Task: estimate the r²SCAN result for orthorhombic IrPt3Cu2In2 in Fmmm.
Answer: magnetic moment per formula unit 0.00 μB

Q: What does r²SCAN give for monoclinic MnCrSi2 in P21?
A: The total spin moment per formula unit is 2.99 μB.

Task: estimate the r2SCAN+rVV10 result for trigonal LaGeI in P-3m1.
Answer: net magnetic moment 0.00 μB/formula unit

Q: What does r2SCAN+U+rVV10 give for triclinic Mn2F5 in P-1?
A: The net magnetic moment is 0.00 μB/formula unit.

Q: What does vdW-DF2 give for orthorhombic bromine(I) chloride in Cmcm?
A: The total magnetic moment per formula unit is 0.00 μB.

Q: What does r²SCAN give for orthorhombic RbLi2AlF6 in Immm?
A: The net magnetisation per formula unit is 0.00 μ_B.

Q: What does rVV10 give for NaVSi2O6 in C2/c (remark: in its own antiferromagnetic order)?
A: The total spin moment per formula unit is 0.00 μB.

Task: estimate the v2-sregTM result for tetragonal FeIr4Zn2Sn in P4/mmm.
Answer: net magnetic moment 4.36 μB/formula unit

Task: estimate the r²SCAN result for lanarkite (dilead oxide sulfate).
Answer: total spin moment 0.00 μB/formula unit

Task: estimate the DFT-LDA result for CaCu5-type GdCo5.
Answer: total magnetic moment 14.41 μB per formula unit

Q: What does GGA-PBE give for orthorhombic K2LiScSb2 in Ibam?
A: The net moment is 0.00 μB/formula unit.

Task: estimate the GGA-PBE result for CsMnI3 in P63/mmc.
Answer: magnetic moment 0.00 μB per formula unit

Q: What does r2SCAN+rVV10 give for tetragonal LiCa7Lu2BiS4F16 in I4mm?
A: The total magnetic moment per formula unit is 0.00 μB.

Task: estimate the GGA-PBEsol result for monoclinic Rh2NiAg3 in C2/m (remark: another spin order may be lower).
Answer: total spin moment per formula unit 0.64 μB

Q: What does r²SCAN give for orthorhombic Ca3Rh2Sb3 in Cmcm?
A: The net magnetic moment is 0.00 μB per formula unit.

Task: estimate the r²SCAN result for rhombohedral Bi2RuFeO6 in R3 (remark: another spin order may be lower).
Answer: total magnetic moment per formula unit 4.89 μB

Task: estimate the HSE result for Cs2MnCl6 in Fm-3m (remark: other calculations of this phase find no net moment).
Answer: net magnetic moment 3.00 μB/formula unit

Q: What does r2SCAN+rVV10 give for monoclinic SnN2O6 in P21?
A: The magnetic moment is 0.00 μB/formula unit.

Q: What does r2SCAN+rVV10 give for HfBe12 in I4/mmm?
A: The total spin moment is 0.00 μB/formula unit.

Q: What does BLYP give for L10 NiFe?
A: The net magnetisation is 3.33 μB per formula unit.

Task: estimate the r2SCAN+U result for triclinic Ba4Fe3Cr(SO4)8 in P1.
Answer: total magnetic moment 0.00 μB per formula unit

Q: What does HSE give for monoclinic SrRuO4F in C2/m (remark: other calculations of this phase find no net moment)?
A: The net magnetic moment is 1.00 μB/formula unit.

Task: estimate the r²SCAN result for tetragonal PtCu2Zn5 in I4/mmm.
Answer: magnetic moment per formula unit 0.00 μB

Task: estimate the r²SCAN result for rhombohedral Hf4CrN5 in R-3m.
Answer: magnetic moment 2.19 μB per formula unit

Q: What does GGA-PBE give for orthorhombic La5Fe2Al3 in Cmcm (remark: other calculations of this phase find no net moment)?
A: The net moment per formula unit is 2.1 μB.

Task: estimate the HSE result for LiSrN in P42/mmc.
Answer: total spin moment 0.00 μB/formula unit

Q: What does r²SCAN give for hexagonal strontium zinc oxysulfide in P63mc?
A: The net magnetisation is 0.00 μB per formula unit.

Q: What does r²SCAN give for rhombohedral Hg4ZnS5 in R3m?
A: The magnetic moment is 0.00 μB/formula unit.

Q: What does r²SCAN give for Sm4MgCu in F-43m (remark: 4f moments left out)?
A: The net magnetic moment is 0.00 μB/formula unit.

Task: estimate the GGA-PBEsol result for orthorhombic LaNi2H7 in Amm2.
Answer: net magnetisation per formula unit 0.00 μ_B

Q: What does r²SCAN give for cubic MgRh3B in Pm-3m?
A: The net magnetisation is 0.00 μB per formula unit.

Task: estimate the r2SCAN+rVV10 result for trigonal Mn3Cr2Te8 in P-3m1.
Answer: net magnetic moment 17.18 μB/formula unit